Simulation summary

r²SCAN run on Ir2Ca3Sr4 (space group C2/m, no. 12), 193Ir Mössbauer spectrum finished: Ir isomer shift relative to Ir metal = 2.01 mm/s
r²SCAN run on SnIrHf6 (space group R-3, no. 148), 193Ir Mössbauer spectrum finished: Ir isomer shift relative to Ir metal = 1.70 mm/s
r²SCAN run on Pd3IrB2 (space group C2/m, no. 12), 193Ir Mössbauer spectrum finished: Ir isomer shift relative to Ir metal = 0.27 mm/s
r²SCAN run on Ba2IrN2 (space group I4/mmm), 193Ir Mössbauer spectrum finished: Ir isomer shift relative to Ir metal = 3.06 mm/s
r²SCAN run on Al3Ir2NiTiZr2 (space group Amm2, no. 38), 193Ir Mössbauer spectrum finished: Ir isomer shift relative to Ir metal = 1.59 mm/s